When VSnInF6 [P1] is calculated with r2SCAN+U+rVV10 and HSE06, the static dielectric constant is 17.9.
We ran r2SCAN+U on Ca2MnAsO6 [P21/m] and found that its nearest neighbours (As–O) is 1.79 Å, its nearest neighbours (Mn–O) is 1.89 Å and its nearest neighbours (Ca–O) is 2.32 Å.
We ran PBEsol on vanadium incorporated on the molybdenum sublattice (next to 1 Mo, 3 Ta and 4 W) in Mo4W3Ta2 [P-3m1] (substitution level 1/16) and found that its lattice constant a is 4.460 Å, its lattice constant c is 8.255 Å, its mean distance from the doped site to its 8 nearest neighbours is 2.720 Å and its change in volume per atom is -0.367 %.
We ran optPBE-vdW on Fe3MnHf4 [P4/mmm] (pressure: 4 GPa) and found that its density of states within about 0.2 eV of the Fermi level is 0.582 states/eV per atom and its largest spin moment on one atom is 0.004 μB.
When SnY4S2 [Cmcm] is calculated with r2SCAN+rVV10, the plasma frequency is 2.31 eV, the rms Fermi velocity is 2.59 ×10⁵ m/s, the resistivity times mean free path is 26.0 ×10⁻¹⁶ Ω m², the lowest plasma frequency is 1.81 eV, the highest plasma frequency is 2.61 eV and the resistivity times mean free path along best axis is 21.4 ×10⁻¹⁶ Ω m².
We ran r2SCAN shifted to the HSE06 gap on TiZnSb2O6 [Pm] and found that its onset of direct absorption at 1 per μm is 4.17 eV, its theoretical onset above band gap is 0.24 eV, its onset of direct absorption at 10 per μm is 4.32 eV, its direct absorption at 589 nm is 0.00 per μm and its efficiency of an ideal solar cell 0.5 μm thick by direct absorption is 0.0 %.
We ran PET-OMAD-S (machine-learned potential) on Ga3In2As2Sb3 [R3m] (biaxial ε∥ = -1%, (10-10) plane) and found that its lowest optical phonon at the zone centre (negative if imaginary) is 27.09 cm⁻¹.
When BaAg2Ga2 [P4/nmm] is calculated with r2SCAN, the shear modulus is 12.1 GPa, the Young's modulus is 33.9 GPa, the Poisson ratio is 0.40, the density is 6.96 g/cm³, the hydrostatic bulk modulus is 54.6 GPa and the universal anisotropy index is 4.1.
We ran PBEsol on Ag2Au8NbTa [P4/mmm] and found that its volume is 16.9 Å³ per atom.
When a (10-10)-oriented film of Na3Sr3Sb2Bi (around 14 Å in thickness, indices relative to the ordered structure's axes, outermost Sr exchanged for Ca) is calculated with PBEsol, the ionization potential is 3.24 eV.
We ran r2SCAN on MnCuIO6 [P42nm] and found that its distance to the next valence band of its spin is 0.40 eV.
When VF2Cl2 [P2/c] is calculated with r2SCAN+D3(BJ) (remark: doubtful: two programs disagree under rVV10), the lattice constant b is 7.598 Å, the shortest distance from F to its first shell of neighbours is 1.816 Å and the longest distance from F to its first shell of neighbours is 1.816 Å.
We ran r2SCAN on Sc2TeSe [R3m] and found that its shear modulus is 47 GPa and its Young's modulus is 117 GPa.
When hole transport in AsTeS2 [P1] is calculated with r2SCAN + spin-orbit coupling (remark: The undoped crystal's own electrons and holes change the coefficient by 10 μV/K or more up to 10¹⁸ per cm³ at 900 K, and the second set's often at heavier doping and lower temperature too. Those values hang on the gap, and on giving electrons and holes the same relaxation time. r2SCAN usually makes a gap too narrow. HSE06 gives these bands a gap of 1.45 eV), the Seebeck coefficient at 300 K (doping 1e+18 per cm³) is 580 μV/K, the Seebeck coefficient at 300 K (doping 1e+19 per cm³) is 383 μV/K, the Seebeck coefficient at 300 K (doping 1e+20 per cm³) is 198 μV/K and the Seebeck coefficient at 300 K (doping 1e+21 per cm³) is 54 μV/K.
When Hf3CaS6 [R-3] (start: r²SCAN) is calculated with G0W0@r2SCAN, the lifetime of electrons at 2 eV by G0W0 is 1.8 fs, the inelastic mean free path of electrons at 2 eV by G0W0 is 0.9 nm and the inelastic mean free path of electrons at 5 eV by G0W0 is 0.5 nm.
When InAg2AcF8 [P2/m] is calculated with r2SCAN, the theoretical band gap is 2.20 eV.
When MgPd4Zn3 [P4/mmm] is calculated with r2SCAN, the lattice constant a is 4.119 Å, the lattice constant c is 6.737 Å, the density is 9.388 g/cm³ and the mean distance to the nearest neighbour is 2.645 Å.
We ran r2SCAN+rVV10 on BiCeBr6 [C2/m] and found that its formation energy is -1.43 eV per atom.
We ran r2SCAN on Ga2AuV [P4/mmm] and found that its largest spin moment within a sphere is 1.85 μB.
We ran HSE06 on Zr2TiZn [P4/mmm] and found that its lowest optical phonon at the zone centre (negative if imaginary) is 118.3 cm⁻¹.
When Zn4Cu [I4/mmm] is calculated with BEEF-vdW, the density of states within about 0.2 eV of the Fermi level is 0.304 states/eV per atom.
We ran r2SCAN on In2BiP [P-4m2] and found that its volume is 31.6 Å³ per atom.
When InLuSe2 [R3m] is calculated with HISS, the theoretical band gap is 1.22 eV.
When Ta2TiS2Se4 [P3m1] is calculated with r2SCAN+D3(BJ), the lattice constant a is 3.414 Å, the lattice constant c is 19.41 Å, the density is 6.695 g/cm³ and the mean distance to the nearest neighbour is 2.543 Å.
We ran HSE06 on RbKCdS2 [I-4m2] and found that its density is 3.178 g/cm³, its mean distance to the nearest neighbour is 3.021 Å, its lattice constant a is 4.678 Å, its lattice constant c is 14.38 Å and its mean distance from the K site to its 4 nearest neighbours is 2.803 Å.
When Pt2CoLa8 [C2/m] is calculated with r2SCAN, the electrons per atom (filled shells, La 5d) is 2.2, the band centre from the Fermi level (filled shells, La 5d) is -1.44 eV, the electrons per atom (filled shells, La 4f) is 0.1, the band centre from the Fermi level (filled shells, La 4f) is -1.53 eV, the electrons per atom (filled shells, Co 3d) is 7.9 and the band centre from the Fermi level (filled shells, Co 3d) is -1.69 eV.
We ran LDA on anatase-type TaNO and found that its mean electronic relative permittivity is 7.677, its long-wavelength refractive index (mean over directions) is 2.771 and its birefringence (extraordinary less ordinary index) is -0.131.
We ran r2SCAN+rVV10 on Cd2TeS [P3m1] and found that its electron density of states mass is 0.12 m_e, its effective density of conduction states at 300 K is 1.1e+18 per cm³, its distance to the next conduction band is 2.11 eV, its hole mass is 0.75 m_e, its hole density of states mass is 1.5 m_e and its effective density of valence states at 300 K is 4.8e+19 per cm³.
We ran r2SCAN on KIn(SeO4)2 [R-3] and found that its theoretical least direct gap is 3.83 eV.
We ran PBEsol on Al2Ag2Y [I4/mmm] and found that its formation energy is -0.33 eV per atom.
When Zn2CdSTe2 [I-4m2] (ε_[001] = -3%, uniaxial) is calculated with PBEsol, the lowest optical phonon at the zone centre (negative if imaginary) is 36.86 cm⁻¹.
When VMoP2 [P-6m2] is calculated with r2SCAN, the net magnetic moment is 0.00 μB per atom.